trigonal NbHfCAs [P-3m1] by r²SCAN => occupied As 4s band centre relative to E_F -11.74 eV, As 4p orbital occupancy per atom 3.6, occupied As 4p band centre relative to E_F -3.76 eV
RhGaSb [F-43m] by r²SCAN => occupied Sb 5s band centre relative to E_F -9.94 eV, Sb 5p orbital occupancy per atom 3.0, occupied Sb 5p band centre relative to E_F -3.96 eV
trigonal ZrHfCSb [P-3m1] by r²SCAN => occupied Sb 5s band centre relative to E_F -9.95 eV, Sb 5p orbital occupancy per atom 3.5, occupied Sb 5p band centre relative to E_F -3.44 eV
BiGe5Te4 [I4/mmm] by r²SCAN+rVV10 => occupied Bi 6p band centre relative to E_F -3.01 eV, Te 5s orbital occupancy per atom 1.8, occupied Te 5s band centre relative to E_F -11.51 eV, Te 5p orbital occupancy per atom 4.1, occupied Te 5p band centre relative to E_F -3.21 eV
monoclinic CuAgYTe3 [P21/m] by r²SCAN+rVV10 => occupied Te 5s band centre relative to E_F -11.17 eV, Te 5p orbital occupancy per atom 4.6, occupied Te 5p band centre relative to E_F -2.68 eV
HfTiTe3 [P21/m] by r²SCAN+rVV10 => occupied Te 5p band centre relative to E_F -3.53 eV
SrEuTe2 [R-3m] by r²SCAN+rVV10 => occupied Te 5p band centre relative to E_F -3.12 eV
monoclinic La6Sb3P2Te [C2/m] by r²SCAN+rVV10 => occupied Sb 5p band centre relative to E_F -1.98 eV, P 3p orbital occupancy per atom 3.9, occupied P 3p band centre relative to E_F -2.38 eV, Te 5s orbital occupancy per atom 1.6, occupied Te 5s band centre relative to E_F -11.87 eV, Te 5p orbital occupancy per atom 4.4
tetragonal Ni2YbP2 [I4/mmm] by r²SCAN => occupied P 3p band centre relative to E_F -5.16 eV
tetragonal YAsSe [P4/nmm] by r²SCAN => occupied Se 4p band centre relative to E_F -2.45 eV
monoclinic Y6P3TeS2 [C2/m] by r²SCAN => occupied Te 5p band centre relative to E_F -4.27 eV, S 3p orbital occupancy per atom 4.8, occupied S 3p band centre relative to E_F -4.92 eV
monoclinic Sn2ZnAs3 [Cc] by r²SCAN+rVV10 => occupied As 4s band centre relative to E_F -11.80 eV, As 4p orbital occupancy per atom 3.8, occupied As 4p band centre relative to E_F -3.90 eV
monoclinic La6Ge2SiTe3 [C2/m] by r²SCAN+rVV10 => occupied Te 5p band centre relative to E_F -2.90 eV
trigonal BiY3P2 [P-3m1] by r²SCAN+rVV10 => occupied P 3p band centre relative to E_F -2.79 eV
orthorhombic Sn2Se2S [Immm] by r²SCAN+rVV10 => occupied S 3p band centre relative to E_F -3.33 eV
orthorhombic SnCo2YC [Cmcm] by r²SCAN => occupied Sn 5p band centre relative to E_F -3.25 eV, C 2p orbital occupancy per atom 3.2, occupied C 2p band centre relative to E_F -4.23 eV